Computed values

Q: What does r²SCAN give for AgCrSnSe3 (Cmcm)?
A: The principal EFG component Vzz at the Ag site is -14.9 ×10²¹ V/m², the Ag quadrupolar asymmetry parameter ηQ is 0.05, the principal EFG component Vzz at the Cr site is 5.43 ×10²¹ V/m², the Cr quadrupolar asymmetry parameter ηQ is 0.19, the modulus of the chromium nuclear quadrupole coupling e²Qq/h is 19.7 MHz and the max. NQR freq. (Cr) is 9.91 MHz.

Q: What does r2SCAN50+SOC give for Hf2PtS6 (P-3m1) (+2% uniaxial strain along [11-20])?
A: The calculated band gap is 3.87 eV.

Task: estimate the r²SCAN result for LaAgP4O12 (P21/c, No. 14).
Answer: average QTAIM atomic volume of Ag 20.0 Å³, average QTAIM atomic volume of La 18.1 Å³, average QTAIM atomic volume of P 2.8 Å³ and average QTAIM atomic volume of O 15.7 Å³

Task: estimate the r2SCAN+rVV10 with HSE06 band edges result for P-6m2 MoP(10-10) on P212121 BaSiO3(001) (remark: this method failed a lab check: a barrier's change between two metals on one substrate).
Answer: n-type barrier height 3.68 eV and p-type barrier height 2.78 eV

Q: What does GW (G₀W₀@HSE06) give for MgCdZn4Se6 (P3m1, No. 156)?
A: The calculated band gap is 2.44 eV.

Task: estimate the r²SCAN result for PaSiO4F (C2/m, No. 12).
Answer: calculated smallest direct gap 3.18 eV and calculated SOC-corrected band gap 3.02 eV

Task: estimate the HSE06 result for Ag2Cr3NbS8 (P2/m, No. 10).
Answer: calculated smallest direct gap 0.86 eV

Q: What does HSE06+SOC give for Bi3AsS3 (P21/m, No. 11)?
A: The intrinsic electrical conductivity in the most conductive direction divided by the relaxation time at 300 K is 1.3 ×10¹⁸ per Ω m s, the intrinsic electrical conductivity in the most conductive direction divided by the relaxation time at 600 K is 5.3 ×10¹⁸ per Ω m s, the intrinsic electrical conductivity in the most conductive direction divided by the relaxation time at 900 K is 11 ×10¹⁸ per Ω m s, the second-highest principal conductivity over scattering time at 300 K without doping is 0.76 ×10¹⁸ per Ω m s, the second-highest principal conductivity over scattering time at 600 K without doping is 3.1 ×10¹⁸ per Ω m s and the second-highest principal conductivity over scattering time at 900 K without doping is 6.5 ×10¹⁸ per Ω m s.